SnHfSiGeO7 (P1), under uniaxial strain of -1.2% in the [001] direction by sX-LDA -> calculated band gap 3.79 eV
NbPd2 (Immm), (010) surface plane, t_film = 7.8 Å by BLYP -> calculated band gap 0.00 eV
MgLaLuO4 (Aem2) by PBEsol -> calculated band gap 3.95 eV
CaAl2O4 (P21/m), (001)-plane biaxial strain: +1.6% by DSH -> calculated band gap 8.71 eV
RbMnScTe3 (Cmcm) by HSE06 -> calculated band gap 1.88 eV
Al2ZrO5 (Cmcm), (001)-plane biaxial strain: -0.5% by evGW0@r2SCAN -> calculated band gap 7.48 eV
LiAlSi2N4 (I-4) by HSE06 -> calculated band gap 4.61 eV
Tl2SeBr6 (I4/m) by HSE06 -> calculated band gap 2.31 eV
Sc2S2Se (Immm) by HSE06 -> calculated band gap 2.13 eV
CrGeVO6 (P42nm) by r2SCAN+U -> calculated band gap 0.96 eV
BaCo2(PO4)2 (P21/c) by HSE06 -> calculated band gap 5.00 eV
Rb3Ag2NpBr9 (P-3m1) by r2SCAN+rVV10 -> calculated band gap 0.57 eV
ordered Co2Si0.5Ge0.5 (Pmc21) by HSE06 (remark: doubtful: the cell isn't fully relaxed) -> calculated band gap 0.00 eV
TiTa3C3Si (R3m) by HSE06 -> calculated band gap 0.00 eV
CdPSe3 (R-3) by r2SCAN+D4 -> calculated band gap 1.66 eV [lab value: band gap = 2.28 eV (rhombohedral)]
Cs2SnI6 double perovskite, structure from r2SCAN with the rVV10 vdW correction by r2SCAN0 -> calculated band gap 1.58 eV